At the r2SCAN meta-GGA level, YSiB (Pmmm) shows a conventional cell volume (Z = 2) of 91.38 Å³.
At the r2SCAN meta-GGA level, ordered Hg₀.₅Zn₀.₅S (P6₃mc, #186) shows a volume of the conventional unit cell (16 atoms) of 362.4 Å³ and a volume per atom of 22.65 Å³.
According to r2SCAN meta-GGA, K5CuSbAs (R3m) has a unit cell volume (hexagonal axes, Z = 3) of 799.4 Å³.
According to PBE+D3(BJ), BiVS4 (P-6m2) has a volume of the conventional unit cell of 120.0 Å³, a number of atoms in the cell of 6 and a volume per atom of 19.99 Å³.
According to MACE-MPA-0 (machine-learned potential), Na₂MgSiS₄ (I4̄2m, #121) has a unit cell volume (Z = 2) of 330.6 Å³.
At the r2SCAN meta-GGA level, La8RuAu5 (I-4) shows a conventional cell volume of 808.1 Å³, a number of formula units Z of 2 and a volume per atom of 28.86 Å³.
According to GGA-PBEsol, Sn₂PbGe₃Te₆ (P1, #1) has a volume of the unit cell of 349.6 Å³ and a number of atoms in the cell of 12.
According to HSE06 hybrid DFT, Mg₂ZrPbO₆ (R3, #146) has a cell volume V (hexagonal axes) of 350.8 Å³ and a number of atoms in the cell of 30.
At the vdW-DF3-opt2 level, bismuth telluroiodide (P3m1, #156) shows a unit-cell volume of 113.6 Å³ and a number of atoms in the cell of 3.
At the r2SCAN+U+rVV10 level, NiSn(BO3)2 (R-3) shows a cell volume V (hexagonal axes) of 281.7 Å³ and a number of formula units Z of 3.
According to r2SCAN meta-GGA, TiGe2 (I4/mmm) has a conventional cell volume of 96.34 Å³ and a number of atoms in the cell of 6.
According to vdW-DF, YMn₂GeSi (I4mm, #107) has a conventional cell volume of 169.5 Å³, a number of atoms in the cell of 10 and a volume per atom of 16.95 Å³.
At the MACE-MPA-0 (machine-learned potential) level, scheelite-type ErAsO₄ shows a unit cell volume of 285.2 Å³, a number of atoms in the cell of 24 and a volume per atom of 11.89 Å³.
According to GGA-PBE, TaNbSe₅ (I4mm, #107) has a volume of the unit cell of 561.8 Å³, a number of atoms in the cell of 14 and a volume per atom of 40.13 Å³.
At the GGA-PBE level, Cs2RbF3 (I4/mmm) shows a conventional cell volume of 325.2 Å³ and a number of atoms in the cell of 12.
According to r2SCAN meta-GGA, sodium thioantimonate (I4̄3m, #217) has a volume of the unit cell (Z = 2) of 367.8 Å³.